Simulation summary

glassy SiON (36.5 at.% Si, 44.4 at.% O and 19 at.% N) by r2SCAN+rVV10 (remark: a learned potential made the glass; the cells have voids) → vibrational entropy at 300 K 1.49 k_B per atom, zero-point energy 107 meV/atom
NbCo$_{2}$Cu [No. 225], at the lattice parameters of NbCo$_{2}$Al by PBEsol+DMFT → electronic heat capacity coefficient γ 5.580 mJ/(mol K²)
Zr$_{3}$AlN [No. 63] by r2SCAN → isochoric heat capacity (50 K) 18.0 J/(mol K), isochoric heat capacity (100 K) 55.5 J/(mol K), isochoric heat capacity (200 K) 94.0 J/(mol K), isochoric heat capacity (298 K) 108.5 J/(mol K), isochoric heat capacity (600 K) 120.0 J/(mol K), isochoric heat capacity (1000 K) 123.0 J/(mol K)
SrHf4(PO4)6 [R-3] by r2SCAN → isochoric heat capacity (50 K) 112 J/(mol K), isochoric heat capacity (100 K) 259 J/(mol K), isochoric heat capacity (200 K) 455 J/(mol K), isochoric heat capacity (298 K) 574 J/(mol K), isochoric heat capacity (600 K) 752 J/(mol K), isochoric heat capacity (1000 K) 822 J/(mol K)
hafnium carbonate (Hf(CO$_{3}$)$_{2}$) [No. 205] by PET-MAD, harmonic, at constant volume, on a structure that the potential relaxed and DFT didn't → harmonic heat capacity at 298 K by a learned potential 137.7 J/(mol K)
RhZn [No. 221], (110) slab, thickness t = 6.3 Å by PBEsol+DMFT → electronic heat capacity coefficient γ 4.272 mJ/(mol K²)
Ni$_{15}$Ti$_{4}$O$_{24}$ [No. 164] by r2SCAN+U → vibrational entropy (50 K) 22 J/(mol K), vibrational entropy (100 K) 129 J/(mol K), vibrational entropy (200 K) 447 J/(mol K), vibrational entropy (298 K) 740 J/(mol K), vibrational entropy (600 K) 1380 J/(mol K), vibrational entropy (1000 K) 1905 J/(mol K)
PuHSe [No. 187] by r2SCAN → energy above hull 0.0 meV/atom, cohesive energy 4.15 eV/atom, states at Fermi level 0.13 per eV per atom, unenhanced Sommerfeld coefficient 0.90 mJ/(mol K²), density 10.08 g/cm³, formation energy with spin-orbit coupling -1.435 eV/atom
AuInAl [No. 129] by r2SCAN, harmonic, at constant volume → harmonic heat capacity at 298 K by r2SCAN 71.1 J/(mol K)
La$_{4}$PdPt$_{3}$Si$_{4}$ [No. 1], C2 ordered phase by PBEsol+DMFT → electronic heat capacity coefficient γ 20.28 mJ/(mol K²)
V$_{12}$O$_{29}$ [No. 12] by r2SCAN → energy above hull 28 meV/atom, cohesive energy 5.85 eV/atom, states at Fermi level 0.12 per eV per atom, unenhanced Sommerfeld coefficient 11.9 mJ/(mol K²), density 3.59 g/cm³
In$_{2}$AsP [No. 115] by r2SCAN+rVV10, harmonic, at constant volume → harmonic heat capacity at 298 K by r2SCAN 92.4 J/(mol K)
Y$_{2}$MnCrO$_{6}$ [No. 14] by r2SCAN+U → isochoric heat capacity (50 K) 20 J/(mol K), isochoric heat capacity (100 K) 68 J/(mol K), isochoric heat capacity (200 K) 150 J/(mol K), isochoric heat capacity (298 K) 193 J/(mol K), isochoric heat capacity (600 K) 233 J/(mol K), isochoric heat capacity (1000 K) 243 J/(mol K)
Sr$_{7}$CaPt$_{2}$O$_{12}$ [No. 155] by r2SCAN → isochoric heat capacity (50 K) 86 J/(mol K), isochoric heat capacity (100 K) 220 J/(mol K), isochoric heat capacity (200 K) 383 J/(mol K), isochoric heat capacity (298 K) 458 J/(mol K), isochoric heat capacity (600 K) 521 J/(mol K), isochoric heat capacity (1000 K) 539 J/(mol K)
CaAu$_{3}$Ga$_{2}$ [No. 194] by r2SCAN → energy above hull 52 meV/atom, cohesive energy 3.50 eV/atom, states at Fermi level 0.28 per eV per atom, unenhanced Sommerfeld coefficient 4.02 mJ/(mol K²), density 11 g/cm³, formation energy with spin-orbit coupling -0.504 eV/atom
MnPd$_{8}$ [No. 139] by r2SCAN, harmonic → ratio of the lowest phonon gap's upper edge to its lower (1 if there is no gap) by r2SCAN 1, zero-point energy by r2SCAN 27.3 meV per atom, vibrational entropy at 298 K by r2SCAN 318.6 J/(mol K)
HoAl$_{2}$ [No. 227] by r2SCAN → energy above hull 0.0 meV/atom, states at Fermi level 0.66 per eV per atom, unenhanced Sommerfeld coefficient 4.65 mJ/(mol K²), density 6.12 g/cm³; vs lab value: density = 6.095 g/cm³ (X-ray density)
Cu2MgSbSe4 [I-42m] by r2SCAN+rVV10 → energy above hull 98 meV/atom, cohesive energy 3.40 eV/atom, states at Fermi level 0.44 per eV per atom, unenhanced Sommerfeld coefficient 8.40 mJ/(mol K²), density 5.01 g/cm³, formation energy with spin-orbit coupling -0.439 eV/atom
Ga8As7N [F-43m] by r2SCAN → volume at 300 K 21.30 Å³/atom, density at 300 K 5.34 g/cm³, static bulk modulus 77 GPa, bulk modulus at 0 K 76 GPa, bulk modulus at 300 K 75 GPa, heat capacity at constant pressure at 300 K 370 J/(mol K)
Pu(SeO3)2 [P21/c] by r2SCAN → isochoric heat capacity (50 K) 38.7 J/(mol K), isochoric heat capacity (100 K) 85.5 J/(mol K), isochoric heat capacity (200 K) 142.2 J/(mol K), isochoric heat capacity (298 K) 172.8 J/(mol K), isochoric heat capacity (600 K) 207.9 J/(mol K), isochoric heat capacity (1000 K) 217.8 J/(mol K)
Sr$_{2}$Zn$_{2}$O$_{2}$TeSe [No. 156] by r2SCAN → isochoric heat capacity (50 K) 63.2 J/(mol K), isochoric heat capacity (100 K) 120.8 J/(mol K), isochoric heat capacity (200 K) 165.6 J/(mol K), isochoric heat capacity (298 K) 181.6 J/(mol K), isochoric heat capacity (600 K) 194.4 J/(mol K), isochoric heat capacity (1000 K) 197.6 J/(mol K)
BaCu$_{4}$Zn$_{9}$ [No. 140] by r2SCAN → energy above hull 0.0 meV/atom, cohesive energy 2.39 eV/atom, states at Fermi level 0.42 per eV per atom, unenhanced Sommerfeld coefficient 13.9 mJ/(mol K²), density 7.52 g/cm³
scandium(III) sulfide (Sc$_{2}$S$_{3}$) [No. 167] by PET-OMAD-S (machine-learned potential) → lowest optical phonon at the zone centre (negative if imaginary) 112.5 cm⁻¹, mean linear thermal expansion coefficient at 300 K 8.311 10⁻⁶/K, mean Grüneisen parameter at 300 K 1.138, heat capacity at constant pressure at 300 K 113.80 J/(mol K), entropy at 298.15 K 135.30 J/(mol K); vs lab value: Sc2S3 (Fddd): standard entropy = 29.5 cal/(mol K) (298 K)
Mg$_{8}$Ir$_{2}$Ag [No. 12] by r2SCAN → energy above hull 44 meV/atom, cohesive energy 3.06 eV/atom, states at Fermi level 0.33 per eV per atom, unenhanced Sommerfeld coefficient 8.6 mJ/(mol K²), density 5.68 g/cm³, formation energy with spin-orbit coupling -0.245 eV/atom
Mg$_{3}$Pd$_{4}$Ga$_{4}$ [No. 71] by r2SCAN → energy above hull 78 meV/atom, cohesive energy 3.52 eV/atom, states at Fermi level 0.31 per eV per atom, unenhanced Sommerfeld coefficient 8.0 mJ/(mol K²), density 7.02 g/cm³
ZrFe$_{2}$In [No. 123] by PBEsol+DMFT → electronic heat capacity coefficient γ 33.044 mJ/(mol K²)
La$_{4}$RhTe$_{2}$Se [No. 10] by r2SCAN+rVV10 → energy above hull 33 meV/atom, cohesive energy 5.46 eV/atom, states at Fermi level 0.72 per eV per atom, unenhanced Sommerfeld coefficient 13.52 mJ/(mol K²), density 6.69 g/cm³, formation energy with spin-orbit coupling -1.648 eV/atom
Dy$_{2}$Ni$_{12}$P$_{7}$ [No. 174] by r2SCAN → energy above hull 0.0 meV/atom, states at Fermi level 0.47 per eV per atom, unenhanced Sommerfeld coefficient 23.3 mJ/(mol K²), density 8.10 g/cm³
TiPtSi2 [Pmn21] by PBEsol+DMFT → electronic heat capacity coefficient γ 3.448 mJ/(mol K²)
ScRhAu$_{4}$ [No. 12] by r2SCAN → energy above hull 75 meV/atom, cohesive energy 4.27 eV/atom, states at Fermi level 0.54 per eV per atom, unenhanced Sommerfeld coefficient 7.56 mJ/(mol K²), density 15.24 g/cm³, formation energy with spin-orbit coupling -0.430 eV/atom
LaCo$_{2}$SiGe [No. 107] by PBEsol+DMFT → electronic heat capacity coefficient γ 10.430 mJ/(mol K²)
Mg4Sb2O9 [P-3c1] by r2SCAN → vibrational entropy (50 K) 6 J/(mol K), vibrational entropy (100 K) 36 J/(mol K), vibrational entropy (200 K) 130 J/(mol K), vibrational entropy (298 K) 226 J/(mol K), vibrational entropy (600 K) 444 J/(mol K), vibrational entropy (1000 K) 626 J/(mol K)